First-principles data

## FeAl on top of Ge (111)
r2SCAN with HSE06 band edges results
remark: this method failed its lab check
φBn: 0.42 eV
φBp: 0.24 eV

## Au(111) on TiO2(001) (anatase structure)
r2SCAN+rVV10 with HSE06 band edges results
φBn: 0.56 eV
experimental value: Au on TiO2 (amorphous): Schottky barrier for electrons = 0.75 eV (303 K, ideality factor 15.6, ALD film, nanostructured Au contacts, I-V)

## P4/mbm V₃B₂ (100) deposited on Fm3̄m GeTe (100)
r2SCAN+rVV10 with HSE06 band edges results
remark: this method failed a lab check: a barrier's change between two metals on one substrate
φBn: 0.24 eV
φBp: 0.04 eV

## Pnma Co₂Si (101) deposited on Pnma Sr₂Sn (001)
r2SCAN+rVV10 with HSE06 band edges results
remark: this method failed a lab check: a barrier's change between two metals on one substrate
φBn: 0.602 eV
φBp: -0.0743 eV

## amorphous In₀.₆Ta₀.₄O₁.₉ on a GaP substrate
r2SCAN with hybrid band edges results
remark: a learned potential made the glass; this method failed its lab check
conduction band discontinuity (In₀.₆Ta₀.₄O₁.₉ relative to GaP): -0.328 eV
valence band discontinuity (hole barrier): 2.48 eV

## Ti on AlSb(001)
r2SCAN with HSE06 band edges results
remark: this method failed a lab check: a barrier's change between two contacts on one III–V crystal; this method failed a lab check: a barrier's change between two nitrides or other such compounds on Si or Ge
φBn: 0.88 eV
φBp: 0.69 eV
experimental value: Ti on AlSb: Schottky barrier for holes = 0.53 eV (p-type)

## Pnnm NiSb₂ (101) deposited on Fd3̄m Ge (100)
r2SCAN+rVV10 with HSE06 band edges results
remark: this method failed a lab check: a barrier's change between two metals on one substrate
φBn: 0.714 eV
φBp: -0.0428 eV

## Pmmn Ag₃Sn (100) deposited on Cc Cu₂SiSe₃ (010)
r2SCAN+rVV10 with HSE06 band edges results
remark: this method failed a lab check: a barrier's change between two metals on one substrate
φBn: 0.789 eV
φBp: 0.624 eV

## Mg on BP(001)
r2SCAN with HSE06 band edges results
remark: this method failed a lab check: a barrier's change between two contacts on one III–V crystal; this method failed a lab check: a barrier's change between two nitrides or other such compounds on Si or Ge
φBn: 0.65 eV
φBp: 1.30 eV

## P6₃/mcm Ti₅Si₃ (101̄0) deposited on R3̄m RbHoS₂ (101̄4)
r2SCAN+rVV10 with HSE06 band edges results
remark: this method failed a lab check: a barrier's change between two metals on one substrate; 4f levels left out
φBn: 0.278 eV
φBp: 2.88 eV

## Nb₂CS₂/MoSe₂ monolayer
r2SCAN+rVV10 with HSE06 band edges results
remark: this method failed a lab check: a barrier's change between two contacts, against spectra
φBn: 1.659 eV
φBp: 0.147 eV

## I4₁md NbP (101) deposited on P2₁/c As₂Se₃ (010)
r2SCAN+rVV10 with HSE06 band edges results
remark: this method failed a lab check: a barrier's change between two metals on one substrate
φBn: 1.16 eV
φBp: 0.80 eV

## amorphous Ga2Mg2O5 on GaN
r2SCAN with hybrid band edges results
remark: a learned potential made the glass; this method failed a lab check: barrier for electrons
conduction band discontinuity (Ga₂Mg₂O₅ relative to GaN): 0.453 eV

## Ti (0001)/HfS₂ monolayer
r2SCAN+rVV10 with HSE06 band edges results
remark: the sheet didn't stay whole; this method failed a lab check: a barrier's change between two contacts, against spectra
φBn: 0.604 eV
φBp: 1.449 eV

## Fm3̄m Rh (100) deposited on Pnma CaZrO₃ (100)
r2SCAN+rVV10 with HSE06 band edges results
remark: this method failed a lab check: a barrier's change between two metals on one substrate
φBn: 2.22 eV
φBp: 3.41 eV

## I4/mmm ZrH2(101) on I-42d CuPN2(100), fit 2
r2SCAN+rVV10 with HSE06 band edges results
remark: this method failed a lab check: a barrier's change between two metals on one substrate
φBn: 2.10 eV
φBp: 1.19 eV

## Pm3̄m HoRh (110) deposited on F4̄3m ZnS (110)
r2SCAN+rVV10 with HSE06 band edges results
remark: this method failed a lab check: a barrier's change between two metals on one substrate; 4f levels left out
φBn: 1.15 eV
φBp: 2.26 eV

## In (101)/BaO-terminated cubic perovskite-structured BaSnO₃ (001) interface
r2SCAN+rVV10 with HSE06 band edges results
φBn: -0.64 eV

## Cmcm CaAg (111) deposited on C2/m GaTe (201̄)
r2SCAN+rVV10 with HSE06 band edges results
remark: this method failed a lab check: a barrier's change between two metals on one substrate
φBn: 0.48 eV
φBp: 1.17 eV

## Im-3m W(110) on P3221 SiO2(10-10)
r2SCAN+rVV10 with HSE06 band edges results
remark: this method failed a lab check: a barrier's change between two metals on one substrate
φBn: 3.47 eV
φBp: 4.39 eV
experimental value: W on SiO2 (amorphous): Schottky barrier for electrons = 3.6 eV (film, 300 K, photoelectric threshold, metal into oxide, internal photoemission)

## I4₁/amd MoB (001) deposited on I4₁/amd ZrSiO₄ (110)
r2SCAN+rVV10 with HSE06 band edges results
remark: this method failed a lab check: a barrier's change between two metals on one substrate
φBn: 1.88 eV
φBp: 4.61 eV

## zirconium substitution for cobalt at the seven-fold CoSi₂(001)/Si(001) interface, 1.69×10¹⁴ per cm²
r²SCAN results
remark: another sort of site lies lower; a lone dopant may differ; an idealized interface; this method failed its lab check
n-type Schottky barrier height: 0.21 eV
valence-band Schottky barrier: 0.56 eV

## P-3m1 Sb2Te(0001) on R-3c Ga2O3(0001)
r2SCAN+rVV10 with HSE06 band edges results
remark: this method failed a lab check: a barrier's change between two metals on one substrate
φBn: 1.60 eV
φBp: 3.04 eV

## P6₃/mmc Co (0001) deposited on F4̄3m InAs (110)
r2SCAN+rVV10 with HSE06 band edges results
remark: this method failed a lab check: a barrier's change between two metals on one substrate
φBn: -0.50 eV
φBp: 0.79 eV